DFT results

Crystal; Space group; Case; Functional; Remark; Formation energy with the Fermi level at midgap [eV]
trigonal tungsten sulfoselenide (WSeS); No. 164; N incorporated on the Se sublattice (N_Se), in the growth that favours it most; r2SCAN+rVV10 with HSE06 band edges; -; 0.77
aragonite-type strontium carbonate; -; Ba incorporated on the Sr sublattice (Ba_Sr), in the growth that favours it most; r2SCAN with HSE06 band edges; further charges may be stable; 0.33
chalcopyrite zinc silicon arsenide; -; interstitial Si (Si_i), in the growth that favours it most; r2SCAN with HSE06 band edges; -; 3.98
hexagonal ordered LiBaSb0.5As0.5; No. 187; La incorporated on the Ba sublattice (La_Ba), in the growth that favours it most; r2SCAN+rVV10 with HSE06 band edges; further charges may be stable; 0.09
orthorhombic Al5As3S3; No. 25; Al vacancy defect (v_Al), site 1a at 0 0 0, in the growth that favours it most; r2SCAN with HSE06 band edges; further charges may be stable; 2.63
tetragonal MgBeSi2P4; No. 82; O incorporated on the P sublattice (O_P), in the growth that favours it most; r2SCAN with HSE06 band edges; -; 1.91
β-bismuth tetratitanate; -; Ti vacancy defect (v_Ti), site 4i at 0.12 0 0.53, in the growth that favours it most; r2SCAN with HSE06 band edges; By its imaginary polar vibration the perfect crystal would distort at 0 K, and these numbers are for the undistorted form; 2.41
monoclinic ordered TiRhSb0.5As0.5; No. 6; Sn incorporated on the As sublattice (Sn_As), site 1b at 0.62 0.5 0.37, in the growth that favours it most; r2SCAN with HSE06 band edges; -; -0.22
tetragonal AgCu2PSe4; No. 121; interstitial Ag (Ag_i), in the growth that favours it most; r2SCAN with HSE06 band edges; further charges may be stable; 1.24
pabstite (BaSnSi3O9); -; H interstitial (H_i), in the growth that favours it most; r2SCAN with HSE06 band edges; further charges may be stable; 0.99
monoclinic copper germanium sulfide; -; N incorporated on the S sublattice (N_S), site 4a at 0.38 0.08 0.13, in the growth that favours it most; r2SCAN with HSE06 band edges; -; 1.88
double perovskite Ba2YSbO6; Fm-3m; Zr on Y's site, in the growth that favours it most; r2SCAN with HSE06 band edges; -; -0.18
tetragonal AgCuCdSnSe4; No. 82; N incorporated on the Se sublattice (N_Se), in the growth that favours it most; r2SCAN+rVV10 with HSE06 band edges; -; 3.47
K2Ge(IO3)6; R-3; As on Ge's site, in equilibrium with the phases into which the crystal would decompose; r2SCAN with HSE06 band edges; -; 0.90
monoclinic Ca2BiGaO6; No. 14; antisite Ga on the Ca sublattice (Ga_Ca), in equilibrium with the phases into which the crystal would decompose; r2SCAN with HSE06 band edges; further charges may be stable; 1.04
CuHg2AlTe4; Pmn21; Mg on Cu's site, in the growth that favours it most; r2SCAN+rVV10 with HSE06 band edges; -; 0.30